[r²SCAN+U] Er2CuB4O10 (P21/c) (remark: 4f levels left out): energy above hull = 0.0 meV/atom, density = 6.59 g/cm³, net moment without 4f moments = 1 μB per formula unit
[G0W0+BSE] monoclinic NaLiAu2F8 (C2/m), +2.4% (001) biaxial strain: binding energy of the lowest direct exciton = 4.759 eV
[optB88-vdW] trigonal Cd2Mg6S5Te3 (P3m1), -1% (0001) biaxial strain: computed smallest direct gap = 0.586 eV
[derived from AFQMC on cohesion (with the RPA's size correction)] KGe2N3 (Cmc21): correlation contribution to the cohesive energy = 2.20 eV per atom
[r2SCAN meta-GGA] Hf2PdZn16 (R3m): electrons per atom (filled shells, Hf 5d) = 3.8, band centre from the Fermi level (filled shells, Hf 5d) = -2.06 eV, electrons per atom (filled shells, Pd 4d) = 9.5, band centre from the Fermi level (filled shells, Pd 4d) = -3.33 eV, electrons per atom (filled shells, Zn 3d) = 10, band centre from the Fermi level (filled shells, Zn 3d) = -7.88 eV
[r2SCAN meta-GGA] orthorhombic CuScSnS4 (Imma): energy above hull = 3 meV/atom, cohesive energy = 4.36 eV/atom, density = 4.14 g/cm³, formation energy with spin-orbit coupling = -1.073 eV/atom
[r2SCAN meta-GGA] Nb2MoZn6 (Cmc21): formation energy = -0.19 eV/atom
[r²SCAN with HSE06 band edges] YAlTeO6 (P-31c), Te vacancy: unpaired electrons (charge +1) = 1, unpaired electrons (charge 0) = 0.00, unpaired electrons (charge -1) = 1, unpaired electrons (charge -2) = 0.00, unpaired electrons (charge -4) = 2